Calculated properties

Q: What does r²SCAN give for In<sub>4</sub>Sn<sub>3</sub>O<sub>12</sub> (P-1)?
A: The mean Bader basin volume (In) is 11.7 Å³, the mean Bader basin volume (Sn) is 10.3 Å³ and the mean Bader basin volume (O) is 12.8 Å³.